Calculated properties

r²SCAN with HSE06 band edges gives antisite phosphorus on the aluminum sublattice in rhombohedral GaAlP2 in R3m an emission bandwidth at 300 K for hole capture by a center of charge +1 of 0.32 eV.
r²SCAN with HSE06 band edges gives interstitial H in Ba2SrWO6 in R-3 an emission bandwidth at 300 K for hole capture by a center of charge 0 of 0.68 eV.
r²SCAN with HSE06 band edges predicts that antisite aluminum on the holmium sublattice in rhombohedral HoAl3(BO3)4 in R32 has an emission bandwidth at 300 K for hole capture by a center of charge -1 of 0.88 eV.
r²SCAN with HSE06 band edges predicts that a missing silver atom in trigonal BaAg2MgV2O8 in P-3 (remark: further charges may be stable) has a FWHM at 300 K of the luminescence from electron capture by a centre of charge 0 of 0.64 eV.
r²SCAN+rVV10 with HSE06 band edges gives a missing fluorine atom in monoclinic AsSF in P21/m (remark: further charges may be stable) a FWHM at 300 K of the luminescence from electron capture by a centre of charge +1 of 0.55 eV.
r²SCAN with HSE06 band edges predicts that magnesium on the sodium site in monoclinic NaY(PO4)F in C2/m has an emission bandwidth at 300 K for hole capture by a center of charge 0 of 0.78 eV.
r²SCAN with HSE06 band edges predicts that terbium on the calcium site in scheelite-type CaMoO4 in I41/a (remark: further charges may be stable) has an emission bandwidth at 300 K for hole capture by a center of charge 0 of 0.67 eV.
DFT-HSE06 gives zinc on the silicon site in sinoite (Si2ON2) a FWHM at 300 K of the luminescence from electron capture by a centre of charge -1 of 0.75 eV.
r²SCAN with HSE06 band edges gives Li on Ca's site in Ca5SeS4 in C2/m (site 4i at 0.4 0 0.6) (remark: further charges may be stable) a FWHM at 300 K of the luminescence from electron capture by a centre of charge 0 of 0.40 eV.
r²SCAN+rVV10 with HSE06 band edges predicts that a missing oxygen atom in orthorhombic Te2SO7 in Pmn21 (on the 2a site, fractional coordinates 0, 0.06, 0.91) (remark: further charges may be stable; The perfect crystal gains by a distortion that a defect or a carrier set off in another calculation, so it is probably unstable at 0 K, and these numbers are for the undistorted form) has a FWHM at 300 K of the luminescence from electron capture by a centre of charge +2 of 0.74 eV.
DD-RSH-CAM gives As vacancy in zinc-blende AlAs in F-43m an emission bandwidth at 300 K for hole capture by a center of charge 0 of 0.35 eV.
r²SCAN with HSE06 band edges gives a missing magnesium atom in tetragonal MgGa2SiN4 in I-42m (remark: further charges may be stable) a FWHM at 300 K of the luminescence from electron capture by a centre of charge -1 of 0.56 eV.
r²SCAN with HSE06 band edges gives fluorine on the selenium site in orthorhombic TmAgSe2 in P212121 (on the 4a site, fractional coordinates 0.23, 0.58, 0.73) an emission bandwidth at 300 K for hole capture by a center of charge -1 of 0.41 eV.
r²SCAN with HSE06 band edges gives a missing silicon atom in olivine-type Ca2SiS4 (remark: further charges may be stable) an emission bandwidth at 300 K for hole capture by a center of charge -2 of 0.53 eV.
r²SCAN with HSE06 band edges predicts that a missing aluminum atom in ScAlO3 perovskite in Pnma has a FWHM at 300 K of the luminescence from electron capture by a centre of charge -2 of 0.68 eV.
r²SCAN with HSE06 band edges gives antisite gallium on the tin sublattice in monoclinic Ga4SnS7 in Pc (remark: further charges may be stable) a FWHM at 300 K of the luminescence from electron capture by a centre of charge 0 of 0.59 eV.
DFT-HSE06 gives ruthenium on the niobium site in ferroelectric LiNbO3 (remark: further charges may be stable) an emission bandwidth at 300 K for hole capture by a center of charge -1 of 0.66 eV.
r²SCAN with HSE06 band edges predicts that nitrogen on the oxygen site in ordered inverse spinel Zn2TiO4 (8d site (0.02, 0.26, 0.25)) has a FWHM at 300 K of the luminescence from electron capture by a centre of charge 0 of 0.62 eV.
r²SCAN with HSE06 band edges gives a native selenium interstitial in tetragonal Zn5TeSe4 in I-4m2 a FWHM at 300 K of the luminescence from electron capture by a centre of charge +1 of 0.31 eV.
r²SCAN+rVV10 with HSE06 band edges predicts that Ti vacancy in Pb2Ti3O8 in C2/m (site 4h at 0 0.26 0.5) (remark: further charges may be stable) has a FWHM at 300 K of the luminescence from electron capture by a centre of charge -2 of 0.65 eV.
r²SCAN with HSE06 band edges gives a missing arsenic atom in monoclinic CdSiAsP in Cc a FWHM at 300 K of the luminescence from electron capture by a centre of charge 0 of 0.26 eV.
DD-RSH-CAM gives lanthanum on the aluminum site in YAG (Y3Al5O12) in Ia-3d (on the 16a site, fractional coordinates 0, 0, 0) a FWHM at 300 K of the luminescence from electron capture by a centre of charge +1 of 0.87 eV.
r²SCAN with HSE06 band edges gives antisite tellurium on the calcium sublattice in double perovskite Ca3TeO6 (on the 2a site, fractional coordinates 0, 0, 0) (remark: further charges may be stable) a FWHM at 300 K of the luminescence from electron capture by a centre of charge +4 of 0.64 eV.
r²SCAN with HSE06 band edges gives Ge vacancy in BaRh2Ge4S6 in Pbca (site 8c at 0.08 0.62 0.92) (remark: further charges may be stable) an emission bandwidth at 300 K for hole capture by a center of charge -2 of 0.24 eV.